DFT results

crystal  space group  theory  reflection dip wavelength λ_dip [nm]  reflectivity at the dip wavelength [%]
Sc6SiS4  Cmcm  r²SCAN  530  36
Co3FeHf4  #139  r²SCAN  740  41
Al4Ga2PtLa  #123  r²SCAN  460  50
Zr5Au3B  P63/mcm  r²SCAN  410  41
PtMoZr2  #123  r²SCAN  630  56
ZnPt5Sc4  #123  r²SCAN  420  26
Zn5GaAl6  C2/m  r²SCAN  660  78
Ca3IrIn3Ge2  P-62m  r²SCAN  420  43
ZrMgLa2O  #123  r²SCAN  700  52
GaZnCu2  #59  r²SCAN  660  42
TiPd2Cu  P4/mmm  r²SCAN  530  50
ZnZrSc2C  #123  r²SCAN  630  40